Computed values

Crystal, Space group, System, measured, Functional, Remark, Result
"B1 LiF(100) on cubic LiBr(110), fit 3", -, -, -, r2SCAN+rVV10, -, interfacial work of separation 0.242 J/m^2; shortest interfacial contact distance 2.03 Å; interface dipole potential step ΔV -1.82 eV
Ca2RhPtZn, Imm2, -, -, DFT-r2SCAN, -, unscreened plasma energy of the conduction electrons 4.45 eV; smallest eigenvalue of the unscreened plasma frequency tensor 3.62 eV; lowest bulk plasmon energy 10.77 eV; −ε_1/ε_2 at 633 nm 0.04; solar absorptivity of the opaque material 47 %; luminous transmittance of a 10 nm thick film 35 %
LaCoNiP2, I-4m2, -, -, r2SCAN+SOC, -, orbital moment of Co for c-axis magnetisation 0.045 Bohr magnetons; orbital moment of Ni for c-axis magnetisation 0.021 Bohr magnetons; Co orbital moment for magnetization along the a axis 0.038 Bohr magnetons; Ni orbital moment for magnetization along the a axis 0.010 Bohr magnetons
D022 tantalum trialuminide, I4/mmm, -, "formation enthalpy = -95.3 kJ/mol (298 K, Knudsen effusion mass spectrometry)", r2SCAN0, -, heat of formation -0.5 eV/atom
AgSb5O13, Cmcm, -, -, DFT-r2SCAN, -, closest Sb–O contact distance 1.91 Å; closest Ag–O contact distance 2.59 Å
Y3Au4Sn4, Immm, -, -, DFT-r2SCAN, -, Sn 5p PDOS per atom integrated over occupied states 3.1; centre of gravity of the occupied Sn 5p states with respect to the Fermi energy -3.24 eV
LaAg10Zn2, Fmmm, -, -, DFT-r2SCAN, -, interband contribution to ε_2 at 0.5 eV 121; interband contribution to ε_2 at 0.75 eV 84; interband contribution to ε_2 at 1 eV 57; interband contribution to ε_2 at 1.25 eV 34; interband contribution to ε_2 at 1.5 eV 20; interband contribution to ε_2 at 2 eV 11
Li10N3At, P-6m2, -, -, r2SCAN shifted to the HSE06 gap, -, calculated optical absorption onset relative to E_g 0.26 eV; photon energy at which the direct absorption coefficient reaches 10 μm⁻¹ 3.09 eV; 589 nm absorption coefficient due to k-conserving transitions 0.00 per μm; ideal solar conversion efficiency of a 0.5 micron thick PV cell without phonon-assisted absorption 8.7 %
PdCu2Al4, I4/mmm, -, -, DFT-r2SCAN, -, maximum ρλ over the transport axes 13.0 ×10⁻¹⁶ Ω m²
half-Heusler ZrRhBi, -, -1% (001) biaxial strain, -, DFT-r2SCAN, -, volume per atom 22 Å³ per atom
Ag24TcP7Te32, P1, -, -, r2SCAN+rVV10, the magnetic order is undecided, largest atom-resolved magnetic moment 1.21 Bohr magnetons; saturation magnetisation μ_0M_s 0.01 T; FM stabilisation energy against the most favourable competing order 0.0 meV per magnetic atom
Na2CaPuBr8, P2/m, -, -, DFT-HSE06, -, calculated smallest valence-to-conduction band separation at the same k-point 1.37 eV
LiMg2ReN4, Pmn2_1, -, -, DFT-r2SCAN, -, energy above the hull (EAH) 0.0 meV per atom; cohesive energy (E_coh) 4.79 eV/atom; crystallographic density D_x 4.90 g/cm^3; formation enthalpy with spin-orbit coupling -0.821 eV/atom
Mo2Si3C5, Imm2, -, -, DFT-PBEsol, -, heat of formation 0.3 eV/atom
Rb2NbOF5, I4mm, -, -, DFT-r2SCAN, -, calculated VBM–CBM gap 5.1 eV
Cu4TeSe5, I4/m, -, -, DFT-PBEsol, -, lowest optical-branch frequency at the BZ center (negative for an imaginary mode) 65.24 cm⁻¹
Ce3In, Pm-3m, -, -, DFT-r2SCAN, -, DOS at E_F 1.91 per eV per atom
CuAlSeS, I2_12_12_1, vacancy on the Cu sublattice, -, DFT-HSE06, -, (0/-) thermodynamic transition level above the valence band edge 0.15 eV; (0/-) thermodynamic transition level below the conduction band edge 2.47 eV
Tl2SiS3, P-1, "vacancy on the Tl sublattice, Wyckoff position 2i (0.31, 0.26, 0.61), at the chemical potential limit that most favours the defect", -, r2SCAN+rVV10 with HSE06 band edges, further charges may be stable, ΔH_f (E_F = E_VBM + E_g/2) 0.16 eV
MoCr, Pm-3m, -, -, DFT-PBEsol, -, electronic density of states near the Fermi level (within about 0.2 eV) 0.648 states/eV per atom; mean Fermi speed 4.934 10⁵ m/s
Co7Cu3, P3m1, "Ni incorporated on the Co sublattice (site 7 of 7), Ni doping level: 3.57%", -, DFT-PBEsol, -, "lattice parameter along the a axis 2.467 Å; length of lattice vector c 20.23 Å; doped-site bond distance d_avg, averaged over the 12 nearest neighbours 2.447 Å; ΔV_atom/V_atom 0.067 %"
CsGaHP3O10, P2/c, -, -, DFT-HSE06, -, calculated smallest valence-to-conduction band separation at the same k-point 7.01 eV; calculated E_gap with SO coupling 7.01 eV
LaGaGeO5, Pbam, -, -, AMSET (on r2SCAN's bands), -, electron mobility (μ_e) in the PD 164.8 cm²/(V s); hole mobility in the photodiode 12.1 cm²/(V s)
Ba3FeSb2O9, C2/m, -, -, r2SCAN+U, -, Sb 5p PDOS per atom integrated over occupied states 1.1; centre of gravity of the occupied Sb 5p states with respect to the Fermi energy -6.21 eV; O 2p PDOS per atom integrated over occupied states 5.2; centre of gravity of the occupied O 2p states with respect to the Fermi energy -3.60 eV